{"compound": "C24H28Cl4N4O4Pt", "space_group": "P-1", "method": "r²SCAN+rVV10", "binding energy per atom relative to free atoms (SOC included) [eV per atom]": 4.67}
{"compound": "Ir2NiW", "space_group": "I4/mmm", "method": "r2SCAN", "binding energy per atom relative to free atoms (SOC included) [eV per atom]": 6.49}
{"compound": "OsKOCl4", "space_group": "C2/m", "method": "r²SCAN+rVV10", "binding energy per atom relative to free atoms (SOC included) [eV per atom]": 3.74}
{"compound": "WLuO4Cl", "space_group": "P-1", "method": "r2SCAN", "binding energy per atom relative to free atoms (SOC included) [eV per atom]": 6.28}
{"compound": "NiPt5P", "space_group": "P4/mmm", "method": "r2SCAN", "binding energy per atom relative to free atoms (SOC included) [eV per atom]": 5.03}
{"compound": "Ca2LaIrO6", "space_group": "P21/c", "method": "r2SCAN", "binding energy per atom relative to free atoms (SOC included) [eV per atom]": 5.67}
{"compound": "HfO2", "space_group": "C2/m", "method": "r2SCAN", "binding energy per atom relative to free atoms (SOC included) [eV per atom]": 7.62, "observed": "HfO2 (monoclinic, P21/c): cohesive energy = 7.6959 eV per atom (0 K)"}
{"compound": "TaLiO3", "space_group": "Cmcm", "method": "r2SCAN", "binding energy per atom relative to free atoms (SOC included) [eV per atom]": 6.41}